Calculations on Fr2LiGdI6 [Fm-3m, no. 225] with r2SCAN+rVV10 yield a volume of the conventional unit cell of 1702 Å³ and a number of formula units Z of 4.
Calculations on A15 V3Ir [Pm-3n, no. 223] with LAK yield a volume of the conventional unit cell of 110.7 Å³ and a number of atoms in the cell of 8.
Calculations on Hf4Ta2O13 [Ima2, no. 46] with DFT-r2SCAN yield a volume of the conventional unit cell (76 atoms) of 804.8 Å³.
Calculations on Cu3Be2O5 [P-4m2, no. 115] with r2SCAN+U yield a volume of the conventional unit cell of 182.2 Å³ and a number of atoms in the cell of 20.
Calculations on alpha-quartz SiO2 [P3121, no. 152] with MACE-MPA-0 (machine-learned potential) yield a volume of the conventional unit cell of 120.4 Å³ and a number of atoms in the cell of 9.
With DFT-r2SCAN, we obtain for Co16Al14SiB [Amm2, no. 38] a volume of the conventional unit cell (64 atoms) of 707.8 Å³.
With PET-MAD-S 1.6 (machine-learned potential), we obtain for InGa4P2Bi3 [R3m, no. 160] a volume of the conventional unit cell (hexagonal axes) of 848.2 Å³ and a number of formula units Z of 3.
With DFT-r2SCAN, we obtain for CdSiGeO5 [C2/c] a volume of the conventional unit cell of 337.8 Å³ and a number of atoms in the cell of 32.
Calculations on Ca2AgPaS5 [Cmc21] with r2SCAN+rVV10 yield a volume of the conventional unit cell (Z = 4) of 898.6 Å³.
With rev-vdW-DF2, we obtain for 3R-MoSe2 [R3m] a volume of the conventional unit cell (hexagonal axes, Z = 3) of 189.6 Å³ and a volume per atom of 21.07 Å³.
With HISS, we obtain for SrRu2Ga5 [C2/m, no. 12] a volume of the conventional unit cell of 294.5 Å³, a number of atoms in the cell of 16 and a volume per atom of 18.41 Å³.
With r2SCAN+U, we obtain for Na2YVF8 [Cmmm, no. 65] a volume of the conventional unit cell (24 atoms) of 336.2 Å³.
With SevenNet-l3i5 (machine-learned potential), we obtain for HfO2 [Pca21] a volume of the conventional unit cell (12 atoms) of 135.3 Å³.
Calculations on HgZnSSe [R3m, no. 160] with DFT-PBE yield a volume of the conventional unit cell (hexagonal axes, 12 atoms) of 302.6 Å³ and a volume per atom of 25.22 Å³.
With DFT-r2SCAN, we obtain for MnIr3Al2 [P4/mmm, no. 123] (remark: not the ground state) a volume of the conventional unit cell of 82.06 Å³, a number of atoms in the cell of 6 and a volume per atom of 13.68 Å³.
Calculations on HfCuCd [P4/nmm] with DFT-HSE06 yield a volume of the conventional unit cell of 113.2 Å³ and a number of formula units Z of 2.
Calculations on MgCuTe2 [Amm2, no. 38] with DFT-r2SCAN yield a volume of the conventional unit cell (8 atoms) of 201.3 Å³ and a volume per atom of 25.16 Å³.
Calculations on LiFeVO4 [Cmcm, no. 63] with r2SCAN+U yield a volume of the conventional unit cell of 308.6 Å³ and a number of formula units Z of 4.
Calculations on NiAlCo [P3m1, no. 156] with SevenNet-0 (machine-learned potential) yield a volume of the conventional unit cell (Z = 1) of 35.35 Å³.
With DFT-r2SCAN, we obtain for ZnBeSe2 [Pmc21, no. 26] a volume of the conventional unit cell of 158.8 Å³ and a number of atoms in the cell of 8.
Calculations on BaLa3Te4 [Cmmm, no. 65] with DFT-PBEsol yield a volume of the conventional unit cell of 549.8 Å³ and a number of formula units Z of 2.
With r2SCAN+SOC, we obtain for V4ZnSnC2 [P-6m2, no. 187] a volume of the conventional unit cell of 100.9 Å³ and a number of formula units Z of 1.
Calculations on Sc2In2N [R-3m, no. 166] with DFT-r2SCAN yield a volume of the conventional unit cell (hexagonal axes, Z = 3) of 284.8 Å³ and a volume per atom of 18.99 Å³.
With r2SCAN+rVV10, we obtain for C10H12N2O2 [P21, no. 4] a volume of the conventional unit cell of 434.7 Å³ and a number of atoms in the cell of 52.
With PBEsol+D3(BJ), we obtain for CdIn2Se4 [I-42m, no. 121] a volume of the conventional unit cell (Z = 2) of 371.1 Å³.
With PET-MAD-S 1.6 (machine-learned potential), we obtain for B1 RbF a volume of the conventional unit cell (Z = 4) of 177.8 Å³.
Calculations on Ag3Cu7 [P4mm] with MACE-MPA-0 (machine-learned potential) yield a volume of the conventional unit cell (Z = 1) of 138.7 Å³ and a volume per atom of 13.87 Å³.
With DFT-PBEsol, we obtain for Mg2Cd2HgTeSe4 [C2, no. 5] a volume of the conventional unit cell (20 atoms) of 573.1 Å³.
Calculations on PdIn [P63/mmc, no. 194] with WC yield a volume of the conventional unit cell of 81.11 Å³ and a number of atoms in the cell of 4.
Calculations on SrSeO4 [P21/c] with rev-vdW-DF2 yield a volume of the conventional unit cell (24 atoms) of 352.3 Å³.
With r2SCAN0, we obtain for ordered CdSe0.2Te0.8 [R3m, no. 160] a volume of the conventional unit cell (hexagonal axes, 30 atoms) of 1004 Å³ and a volume per atom of 33.47 Å³.
Calculations on cubic CaTiO3 with DFT-PBEsol yield a volume of the conventional unit cell (Z = 1) of 57.05 Å³.